First-principles data

## Mg9 Y1 (space group #187), element: Y
a learned potential, harmonic, on a structure that the potential relaxed and DFT didn't results
upper edge divided by lower edge of the lowest-frequency gap in the phonon spectrum computed with a machine-learning force field (1 without a gap): 1
zero-point energy from a machine-learned potential: 29.5 meV per atom
vibrational entropy at 298 K from a machine-learning potential: 337 J/(mol K)
MLIP-predicted mean yttrium phonon frequency: 110 cm-1
one-dimensional root-mean-square displacement of yttrium at 298 K (MLIP): 0.117 Å

## In3AsS2 (space group Pmn21)
a learned potential, harmonic, on a structure that the potential relaxed and DFT didn't results
upper edge divided by lower edge of the lowest-frequency gap in the phonon spectrum computed with a machine-learning force field (1 without a gap): 1.05
zero-point energy from a machine-learned potential: 31.8 meV per atom
vibrational entropy at 298 K from a machine-learning potential: 216.0 J/(mol K)

## Cs1 In1 Te2 (space group #15)
a learned potential, harmonic, on a structure that the potential relaxed and DFT didn't results
upper edge divided by lower edge of the lowest-frequency gap in the phonon spectrum computed with a machine-learning force field (1 without a gap): 1.41
zero-point energy from a machine-learned potential: 16.3 meV per atom
vibrational entropy at 298 K from a machine-learning potential: 211.6 J/(mol K)

## B1 F7 S1 (space group #146)
a learned potential, harmonic, on a structure that the potential relaxed and DFT didn't results
upper edge divided by lower edge of the lowest-frequency gap in the phonon spectrum computed with a machine-learning force field (1 without a gap): 1.79
zero-point energy from a machine-learned potential: 81.2 meV per atom
vibrational entropy at 298 K from a machine-learning potential: 220.5 J/(mol K)

## Ba1 I2 O5 Sc2 Sr2 (space group #139)
a learned potential, harmonic, on a structure that the potential relaxed and DFT didn't results
upper edge divided by lower edge of the lowest-frequency gap in the phonon spectrum computed with a machine-learning force field (1 without a gap): 1.06
zero-point energy from a machine-learned potential: 46.8 meV per atom
vibrational entropy at 298 K from a machine-learning potential: 340 J/(mol K)

## Mg3 O5 Ti1 (space group #63)
PET-MAD, harmonic, on a structure that the potential relaxed and DFT didn't results
upper edge divided by lower edge of the lowest-frequency gap in the phonon spectrum computed with a machine-learning force field (1 without a gap): 1
zero-point energy from a machine-learned potential: 73.9 meV per atom
vibrational entropy at 298 K from a machine-learning potential: 131.4 J/(mol K)

## Ga2 Ir2 Y1 (space group #129)
a learned potential, harmonic, on a structure that the potential relaxed and DFT didn't results
upper edge divided by lower edge of the lowest-frequency gap in the phonon spectrum computed with a machine-learning force field (1 without a gap): 1.08
zero-point energy from a machine-learned potential: 27.1 meV per atom
vibrational entropy at 298 K from a machine-learning potential: 193.5 J/(mol K)

## Lu1 Nb1 O3 (space group #57)
PET-MAD, harmonic, on a structure that the potential relaxed and DFT didn't results
upper edge divided by lower edge of the lowest-frequency gap in the phonon spectrum computed with a machine-learning force field (1 without a gap): 1
zero-point energy from a machine-learned potential: 64.1 meV per atom
vibrational entropy at 298 K from a machine-learning potential: 96.0 J/(mol K)

## Ca1 Nd1 Ni1 O6 Ta1 (space group #7)
a learned potential, harmonic, on a structure that the potential relaxed and DFT didn't results
upper edge divided by lower edge of the lowest-frequency gap in the phonon spectrum computed with a machine-learning force field (1 without a gap): 1.03
zero-point energy from a machine-learned potential: 62.0 meV per atom
vibrational entropy at 298 K from a machine-learning potential: 207 J/(mol K)

## Ba2MnF7 (space group C2/c)
PET-OMat, harmonic, on a structure that the potential relaxed and DFT didn't results
upper edge divided by lower edge of the lowest-frequency gap in the phonon spectrum computed with a machine-learning force field (1 without a gap): 1.17
zero-point energy from a machine-learned potential: 40.2 meV per atom
vibrational entropy at 298 K from a machine-learning potential: 312 J/(mol K)

## Cu2 Ni1 W1 (space group #147)
a learned potential, harmonic, on a structure that the potential relaxed and DFT didn't results
upper edge divided by lower edge of the lowest-frequency gap in the phonon spectrum computed with a machine-learning force field (1 without a gap): 1.16
zero-point energy from a machine-learned potential: 32.3 meV per atom
vibrational entropy at 298 K from a machine-learning potential: 126.0 J/(mol K)

## Ti4CoIr (space group F-43m)
PET-OMat, harmonic, on a structure that the potential relaxed and DFT didn't results
upper edge divided by lower edge of the lowest-frequency gap in the phonon spectrum computed with a machine-learning force field (1 without a gap): 1
zero-point energy from a machine-learned potential: 32.8 meV per atom
vibrational entropy at 298 K from a machine-learning potential: 190.2 J/(mol K)

## delafossite LaCuO2 (space group R-3m)
a learned potential, harmonic, on a structure that the potential relaxed and DFT didn't results
upper edge divided by lower edge of the lowest-frequency gap in the phonon spectrum computed with a machine-learning force field (1 without a gap): 1.08
zero-point energy from a machine-learned potential: 51.6 meV per atom
vibrational entropy at 298 K from a machine-learning potential: 106.8 J/(mol K)

## Al1 Ga2 N3 (space group #36)
a learned potential, harmonic, on a structure that the potential relaxed and DFT didn't results
upper edge divided by lower edge of the lowest-frequency gap in the phonon spectrum computed with a machine-learning force field (1 without a gap): 1.03
zero-point energy from a machine-learned potential: 86.6 meV per atom
vibrational entropy at 298 K from a machine-learning potential: 81.6 J/(mol K)

## Co2 Ge1 O6 Sr1 (space group #176)
PET-MAD, harmonic, on a structure that the potential relaxed and DFT didn't results
upper edge divided by lower edge of the lowest-frequency gap in the phonon spectrum computed with a machine-learning force field (1 without a gap): 1.07
zero-point energy from a machine-learned potential: 75.2 meV per atom
vibrational entropy at 298 K from a machine-learning potential: 157 J/(mol K)

## Bi2 Ta1 Ti1 (space group #12)
PET-MAD, harmonic, on a structure that the potential relaxed and DFT didn't results
upper edge divided by lower edge of the lowest-frequency gap in the phonon spectrum computed with a machine-learning force field (1 without a gap): 1
zero-point energy from a machine-learned potential: 21.5 meV per atom
vibrational entropy at 298 K from a machine-learning potential: 171.2 J/(mol K)